N12 gives Hg$_2$Ge$_2$N$_3$As (C2) a volume of the unit cell of 261.0 Å³, a number of atoms in the cell of 16 and a volume per atom of 16.31 Å³.
PBEsol gives Pb$_4$SSe$_2$Te (C2/m) a volume of the conventional unit cell of 461.7 Å³ and a number of formula units Z of 2.
LDA predicts that KLiTe (P4/nmm) has a unit cell volume (Z = 2) of 164.4 Å³.
PBEsol gives CaLa5 (P4/mmm) a unit-cell volume (6 atoms) of 209.5 Å³ and a volume per atom of 34.91 Å³.
optB88-vdW gives fluorite-type LuH$_2$ a cell volume V of 124.2 Å³ and a number of atoms in the cell of 12.
PBE gives PtGe2 (I4/mmm) a unit cell volume of 105.3 Å³, a number of atoms in the cell of 6 and a volume per atom of 17.55 Å³.
r2SCAN predicts that BaMgAsH (P3m1) has a volume of the conventional unit cell of 90.04 Å³ and a number of formula units Z of 1.
r2SCAN+rVV10 gives ZnGaSbTe (Pmn21) a conventional cell volume of 226.6 Å³ and a number of formula units Z of 2.
GFN1-xTB (tight binding) predicts that NbWMo$_2$S$_8$ (Cm) has a cell volume V of 405.4 Å³ and a number of atoms in the cell of 24.
PBE gives PdPtSbI (P3m1) (remark: doubtful: it relaxed to a cell whose proportions differ from the given one's by over 8%) a cell volume V of 91.99 Å³ and a number of formula units Z of 1.
revTPSS predicts that ZnS2 (Pa-3) has a volume of the unit cell of 209.9 Å³ and a number of formula units Z of 4.
r2SCAN predicts that CsSc(SeO$_3$)$_2$ (Pnma) has a cell volume (40 atoms) of 696.4 Å³.
MACE-MPA-0+D3(BJ) (machine-learned potential) gives AsF$_3$ (Ama2) (remark: doubtful: it relaxed to a cell whose proportions differ from the given one's by over 8%) a conventional cell volume (Z = 4) of 289.6 Å³.
rVV10 gives HgBiO$_2$ (P4mm) (remark: doubtful: it relaxed to a cell whose proportions differ from the given one's by over 8%) a unit cell volume (Z = 1) of 74.88 Å³.
r2SCAN predicts that KCoMnTe2 (Cc) has a cell volume V of 547.0 Å³, a number of atoms in the cell of 20 and a volume per atom of 27.35 Å³.
PBEsol predicts that L12 PtNi$_3$ (Pm$\bar{3}$m) has a volume of the unit cell (Z = 1) of 46.63 Å³.